DFT results

crystal & space group & method & remark & ω_max [cm-1] \\
\hline
Rh₂MnTeO₈ & P2/m, #10 & r²SCAN+U & has imaginary modes; may be too low, without LO-TO splitting & 749 \\